Calculated properties

Compound	Space group	Theory	Result
Au5In	#25	DFT-LDA	volume of the conventional unit cell (12 atoms) 210.2 Å³
C2H6Zn	#14	rVV10	volume of the conventional unit cell 174.1 Å³; number of formula units Z 2
MgTe2O5	Pbcn	DFT (PBE)	volume of the conventional unit cell (32 atoms) 487.0 Å³; volume per atom 15.22 Å³
CuCoS2	#11	r2SCANh	volume of the conventional unit cell (8 atoms) 128.6 Å³; volume per atom 16.07 Å³